First-principles data

crystal; symmetry; functional; result
cubic ZrAuGa; F-43m; PET-OMat-S (machine-learned potential); "unit-cell volume 250.5 Å³; number of atoms in the cell 12"
orthorhombic BiRuO4; Cmcm; HSE06; "unit-cell volume (24 atoms) 308.6 Å³; volume per atom 12.86 Å³"